First-principles data

At the r2SCAN+rVV10 level, C6H7BrO4 [P2_1, #4] shows an energy above the hull (EAH) of 237 meV per atom, an energy of cohesion of 4.67 eV/atom and a ρ of 2.03 g/cm³.
According to r2SCAN+U, MnUF6·3H2O [C2/c] has an energy above the hull (EAH) of 0.0 meV per atom and a ρ of 4.43 g/cm³. Experimentally, it has a density of 4.41 g/cm³ (monoclinic).
At the r2SCAN+U+rVV10 level, Cu5FeCl12 [P-1] shows an energy above the hull (EAH) of 10 meV per atom and a ρ of 3.50 g/cm³.
At the r²SCAN level, Na2MgSn [P6_3/mmc, #194] shows an energy above the hull (EAH) of 0.0 meV per atom, an energy of cohesion of 2.07 eV/atom, a ρ of 2.85 g/cm³ and a formation energy per atom including spin-orbit coupling of -0.285 eV/atom.
According to r2SCAN+U, La3BiMn8O20 [Pm, #6] has an energy above the hull (EAH) of 0.0 meV per atom, a ρ of 6.02 g/cm³ and a formation energy per atom including spin-orbit coupling of -2.410 eV/atom.
According to r2SCAN+U, Li4FeSi2O7 [Cc, #9] has an energy above the hull (EAH) of 13 meV per atom and a ρ of 2.94 g/cm³.
According to r2SCAN+rVV10, C20H18Fe3N4O18 [P-1, #2] has an energy above the hull (EAH) of 166 meV per atom, an energy of cohesion of 5.15 eV/atom and a ρ of 2.29 g/cm³.
According to r²SCAN, Na3Si3N5 [P-1, #2] has an energy above the hull (EAH) of 55 meV per atom, an energy of cohesion of 4.70 eV/atom and a ρ of 2.84 g/cm³.